DFT-LDA run on YFeB (space group P4/nmm, no. 129) (remark: doubtful: the result may owe much to the strain of another method's geometry) finished: total magnetic moment = 1.16 μB per formula unit
r2SCAN meta-GGA run on MnFeH2 (space group P4/mmm, no. 123) finished: total spin moment = 5.75 μB per formula unit
r2SCAN meta-GGA run on Tm2AlB6 (space group Pbam) (remark: 4f moments left out) finished: net moment per formula unit = 0.00 μB
r2SCAN meta-GGA run on AgSbO3 (space group C2/m) finished: magnetic moment = 0.00 μB per formula unit
OFR2 run on MnRu4Ga3 (space group I4/mmm) (remark: the magnetic order is undecided) finished: total magnetic moment = 0.00 μB/formula unit
r²SCAN+rVV10 run on CoGaTaS5 (space group P-1) finished: total magnetic moment = 0.00 μB/formula unit
HSE03 run on CrCoPd6 (space group P4/mmm, no. 123) (remark: not the ground state) finished: total spin moment = 7.60 μB per formula unit
MS-B86bl run on Co3PdNi (space group Cmcm) (remark: another spin order may be lower) finished: total spin moment per formula unit = 6.29 μB
r2SCAN meta-GGA run on NbFe3 (space group P63/mmc, no. 194) finished: magnetic moment per formula unit = 6.2 μB
r2SCAN meta-GGA run on TlBa2Sr2V3O12 (space group R-3m, no. 166) finished: magnetic moment = 0.00 μB/formula unit
r²SCANh run on Pb4SnTe5 (space group R-3m) finished: total spin moment = 0.00 μB per formula unit
r2SCAN meta-GGA run on Sr2PtHfO6 (space group P21/c) finished: magnetic moment per formula unit = 0.00 μB
r²SCAN+rVV10 run on Ni3MnTe8 (space group C2/m, no. 12) finished: magnetic moment per formula unit = 0.00 μB
r²SCAN+rVV10 run on Cu(OH)Br (space group P-1) finished: magnetic moment = 0.00 μB/formula unit
r2SCAN meta-GGA run on (H3O)PbI3 (space group Ama2) finished: total spin moment = 0.00 μB/formula unit
r2SCAN meta-GGA run on RbCrH4 (space group R3m, no. 160) finished: total moment μ_tot = 0.00 μB per formula unit